Simulation summary

K$_{2}$Hg$_{3}$IrO$_{6}$ (C2/m) was studied in hybrid DFT (HSE06), where its computed least direct gap equals 0.63 eV.
Na$_{3}$Sc$_{2}$TcO$_{6}$ (C2/m) was studied in hybrid DFT (HSE06), where its computed least direct gap equals 2.19 eV.
Within r²SCAN+U, Rb$_{8}$Fe$_{2}$O$_{7}$ (P2$_{1}$/c) is found to have a computed least direct gap of 2.05 eV.
Within hybrid DFT (HSE06), Ba$_{3}$NbP$_{3}$O (Pnma) is found to have a computed least direct gap of 1.76 eV and a computed band gap with spin-orbit coupling of 1.72 eV.
thallium tetrathiophosphate (Tl$_{3}$PS$_{4}$) (Pnma) (on the r2SCAN+rVV10 structure) was studied in HSE06 with spin-orbit coupling, where its computed least direct gap equals 2.45 eV. Measurements on it find a band gap of 2.0 eV (from S K emission and absorption edges, error 0.2 eV, X-ray emission and absorption).
Within r²SCAN+rVV10, LiTl2PaTe4 (P2/m) is found to have a computed least direct gap of 0.71 eV and a computed band gap with spin-orbit coupling of 0.26 eV.
KPbSCl (R3m) was studied in hybrid DFT (HSE06), where its computed least direct gap equals 3.21 eV, its computed band gap with spin-orbit coupling equals 2.66 eV and its computed least direct gap with spin-orbit coupling equals 2.80 eV.
CsIn$_{3}$Te$_{4}$ (C2/c) was studied in HSEsol, where its computed least direct gap equals 1.57 eV, its computed band gap with spin-orbit coupling equals 1.46 eV, its density equals 5.07 g/cm³ and its energy above competing phases equals 65 meV/atom.